DFT results

CaGeS$_2$ [#26] / r2SCAN / bulk over shear modulus 1.54 / longitudinal sound speed 4.97 km/s / transverse sound speed 2.93 km/s / mean sound speed 3.25 km/s / Debye temperature 350 K / minimum lattice thermal conductivity 0.79 W/(m K)